First-principles data

formula & symmetry & system & theory & independent-particle refractive index with SOC in the long-wavelength limit & Δn(ω→0) (IPA+SOC) \\
\hline
orthorhombic Bi2Se3 & Pnma & gap: G0W0, wavelength: 589, thickness: 500 & r²SCAN with spin-orbit coupling, by independent particles and with the shift to G0W0's gap, at long wavelengths & 4.17 & 0.613 \\